Computed values

* ZnGeN2 (R-3m): mBJ electron band mass 0.37 m_e
* B1 barium telluride, (001) biaxial strain, ε = +1%: WC direction-averaged hole mass m_h (harmonic mean) 0.351 m_e
* Li3AlF6 (lithium hexafluoroaluminate) (R3): PBE calculated minimum direct band gap 8.23 eV
* La3Au3Sb4 (I-43d), compare: mixture: RPBE against the same mixture E_RPBE(compound) − E_RPBE(competing-phase mixture) -56 meV atom⁻¹
* HfAl7 (P4/mmm): r²SCAN+rVV10, from the Fermi surface direction-averaged plasma frequency 5.70 eV
* K2Tl8Se5 (C2): a learned potential, which relaxed it where DFT didn't V (MLIP-relaxed) 30.32 Å^3/atom, formation energy of the structure optimised solely with a machine-learnt potential -0.499 eV atom⁻¹, energy above hull after MLIP-only relaxation 31 meV atom⁻¹
* NiP4 (P2_1/c): r2SCAN formation enthalpy -0.22 eV atom⁻¹
* Zn4TeSe3 (P-43m): PBE+U (remark: doubtful) static dielectric constant 11.0
* NaCuTiS3 (Pnma): r2SCAN formation enthalpy -1.25 eV atom⁻¹
* GaInP2 (P3m1): PBEsol formation enthalpy -0.27 eV atom⁻¹
* CsFe2O4 (I-4): r2SCAN D_calc 3.84 g/cm^3, decomposition energy ΔE_d (compound minus competing phases) 70 meV atom⁻¹, cohesive energy per atom 4.64 eV atom⁻¹
* elpasolite Rb2NaAlF6: evGW0 calculated electronic band gap 12.60 eV